First-principles data

LDA run on VOBr2 [Immm], spins alternating (110) planes (remark: doubtful: it includes the strain energy of another functional's geometry) finished: total energy referenced to the ferromagnetically initialised calculation = -8.37 meV per V atom
vdW-DF-cx run on K2VBr6 [Fm-3m], no spin (remark: doubtful: it includes the strain energy of another functional's geometry) finished: total energy referenced to the ferromagnetically initialised calculation = 210.1 meV per V atom